At the r2SCAN level, cubic Ir21B6Sn2 (space group Fm-3m) shows a cell volume V of 1519 Å³ and a number of formula units Z of 4.